V12AuGa3 [Pmmm] by DFT (r2SCAN) → ΔE_f -0.22 eV atom⁻¹
chalcopyrite ZnGeP2 [I-42d] by rev-vdW-DF2 → ΔE_f -0.22 eV atom⁻¹ [observed: formation enthalpy = -96.7 kJ/mol]
CsLaO2 [R-3m] by MACE-MPA-0 (machine-learned potential) → ΔE_f -2.71 eV atom⁻¹
Mg2Ga [Cmcm] by DFT (r2SCAN) → ΔE_f -0.08 eV atom⁻¹ [observed: Mg2Ga (P-62c): formation enthalpy = -27.2 kJ/mol, or -0.0941 eV/atom (derived from measured fusion and liquid mixing enthalpies, fusion and mixing calorimetry)]